triclinic HgAsP (P1) / r2SCAN / CBM effective mass 0.33 m₀
Ba4SrRu3O12 (P63mc) / r2SCAN / CBM effective mass 10.00 m₀
orthorhombic Sn2Ga2Ca2O9 (Pbcn) / r2SCAN / CBM effective mass 0.36 m₀
monoclinic TiTl2I4Cl2 (C2/m) / r2SCAN+rVV10 / CBM effective mass 1.50 m₀
tetragonal ordered CuGa0.5Al0.5S2 (I-4), +3% [110] uniaxial strain / HSE06 / CBM effective mass 0.23 m₀
monoclinic Na2GeIr2S6 (C2/m) / r2SCAN / CBM effective mass 1.70 m₀
orthorhombic AlSrH5 (Pbcm) / r2SCAN / CBM effective mass 0.63 m₀
monoclinic LuAlLa2O6 (Pm), +1% [001] uniaxial strain / r2SCAN / CBM effective mass 0.55 m₀